Simulation summary

MnOs (space group P-6m2), double counting: fixed, bands: r2scan, kelvin: 600, wavelength: 5000 by r²SCAN+DMFT at 600 K with a fixed double counting, paramagnetic, from the conductivity under 0.5 eV -> effective plasma frequency ωp from the DMFT optical spectral weight below 0.5 eV 6.00 eV
LiTi3N4 (space group Cmmm) by r²SCAN+DMFT at 600 K with no U on the anions, paramagnetic, from the conductivity under 0.5 eV -> effective plasma frequency ωp from the DMFT optical spectral weight below 0.5 eV 4.31 eV
MnCo5 (space group P-3m1), double counting: fixed, bands: r2scan, kelvin: 600, wavelength: 5000 by r²SCAN+DMFT at 600 K with a fixed double counting, paramagnetic, from the conductivity under 0.5 eV -> effective plasma frequency ωp from the DMFT optical spectral weight below 0.5 eV 5.45 eV